Calculated properties

D022-TiGa3 by PBEsol => lowest optical phonon at the zone centre (negative if imaginary) 113.3 cm⁻¹, mean linear thermal expansion coefficient at 300 K 13.36 10⁻⁶/K, thermal expansion coefficient across the c axis at 300 K 13.98 10⁻⁶/K, thermal expansion coefficient along the c axis at 300 K 12.13 10⁻⁶/K, mean Grüneisen parameter at 300 K 1.759, heat capacity at constant pressure at 300 K 96.76 J/(mol K)
lithium platinum hydride (LiPtH2) (#166) by r²SCAN, harmonic => ratio of the lowest phonon gap's upper edge to its lower (1 if there is no gap) by r2SCAN 1.64, zero-point energy by r2SCAN 141.7 meV per atom, vibrational entropy at 298 K by r2SCAN 64.0 J/(mol K)
niobium beryllium boride (NbBeB) (#194) by PBEsol, harmonic => ratio of the lowest phonon gap's upper edge to its lower (1 if there is no gap) by PBEsol 1.56, zero-point energy by PBEsol 91.0 meV per atom, vibrational entropy at 298 K by PBEsol 36.9 J/(mol K), harmonic heat capacity at 298 K by PBEsol 47.7 J/(mol K)
layered LiVO2 (R-3m) by a learned potential, quasi-harmonic to first order, at constant pressure, on a structure that the potential relaxed and DFT didn't => heat capacity at constant pressure at 300 K by a learned potential 79.6 J/(mol K)
cubic strontium chromite (SrCrO3), double counting: following, kelvin: 600 by PBEsol+DMFT at 600 K => magnetic ions' share of the states at the poorer edge of the gap by DMFT, taken as 0 if there is no gap or a wide band sets it 0.0 %, electronic heat capacity coefficient by DMFT 25.5 mJ/(mol K²)
terbium palladium germanide (TbPd2Ge2) (#139) by PBEsol, harmonic => vibrational entropy at 298 K by PBEsol 194.5 J/(mol K), lowest phonon among the waves that double the cell (negative if imaginary) by PBEsol 53 cm⁻¹, highest phonon at Γ without the LO shift by PBEsol 272 cm⁻¹, mean phonon frequency by PBEsol 138 cm⁻¹, zero-point energy by PBEsol 25.7 meV per atom, ratio of the lowest phonon gap's upper edge to its lower (1 if there is no gap) by PBEsol 1.08
lithium hydride (LiH) (#225) by PBE (remark: doubtful) => mean linear thermal expansion coefficient at 300 K 29.94 10⁻⁶/K, mean Grüneisen parameter at 300 K 1.167, heat capacity at constant pressure at 300 K 28.08 J/(mol K), entropy at 298.15 K 18.898 J/(mol K) [measured: linear thermal expansion coefficient = 41.9 10⁻⁶/K (polycrystal, 300 to 533 K, mean, pressed rods, dilatometry), heat capacity = 29.15 J/(mol K) (300 K), standard entropy = 20 J/(mol K) (298.15 K)]
FeSi (Pm-3m) by r²SCAN, harmonic, at constant volume => harmonic heat capacity at 298 K by r2SCAN 41.0 J/(mol K) [measured: FeSi (P213): heat capacity = 47.8 J/(mol K) (298.16 K)]